Compound & Functional & Calculated lowest direct bandgap [eV] \\
\hline
zinc-blende beryllium polonide & r²SCAN & 2.21 \\
brownmillerite dicalcium ferrite & GGA-PBE & 0.38 \\